DFT results

## Pt2RuNbTa2 (Pmma)
r²SCAN results
mean Bader charge (Ta): 1.26 e
mean Bader charge (Nb): 1.09 e
mean Bader charge (Ru): -1.00 e
mean Bader charge (Pt): -1.30 e

## InAsSe3 (C2/m)
r2SCAN+rVV10 results
mean Bader charge (In): 1.16 e
mean Bader charge (As): 0.51 e
mean Bader charge (Se): -0.56 e

## Ga3RhRu2Zr3 (P-62m)
r²SCAN results
mean Bader charge (Zr): 1.56 e
mean Bader charge (Ru): -1.56 e
mean Bader charge (Rh): -1.23 e
mean Bader charge (Ga): -0.11 e

## Y2HfAs3 (I4/mmm)
r²SCAN results
mean Bader charge (Y): 1.77 e
mean Bader charge (Hf): 1.82 e
mean Bader charge (As): -1.79 e

## CrSbSe (P213)
r²SCAN results
mean Bader charge (Cr): 0.98 e
mean Bader charge (Sb): -0.12 e
mean Bader charge (Se): -0.85 e

## Ba6Sb2PI3 (C2/m)
r2SCAN+rVV10 results
mean Bader charge (Ba): 1.35 e
mean Bader charge (Sb): -1.84 e
mean Bader charge (P): -1.92 e
mean Bader charge (I): -0.83 e

## C10H12N2O4Zn (P2/c)
r2SCAN+rVV10 results
mean Bader charge (N): -1.17 e
mean Bader charge (H): 0.19 e
mean Bader charge (Zn): 1.28 e
mean Bader charge (C): 0.39 e
mean Bader charge (O): -1.26 e

## Cs2TlSc3F12 (R-3m)
r²SCAN results
mean Bader charge (Cs): 0.94 e
mean Bader charge (Tl): 0.89 e
mean Bader charge (Sc): 2.25 e
mean Bader charge (F): -0.79 e